Calculated properties

Ba$_2$TiTaO$_6$ in Immm / r2SCAN+U / 5p-projected electron count per Ba site in the occupied bands 5.9 / occupied Ba 5p band center relative to the valence band maximum -12.81 eV / 3d-projected electron count per Ti site in the occupied bands 2.1 / occupied Ti 3d band center relative to the valence band maximum -3.36 eV / 5d-projected electron count per Ta site in the occupied bands 2.4 / occupied Ta 5d band center relative to the valence band maximum -5.83 eV
TiMo in Amm2 / r²SCAN / 3d-projected electron count per Ti site in the occupied bands 2.9 / barycentre of the filled part of the Ti 3d band referenced to the Fermi energy -1.46 eV / 4d-projected electron count per Mo site in the occupied bands 5.4 / barycentre of the filled part of the Mo 4d band referenced to the Fermi energy -2.08 eV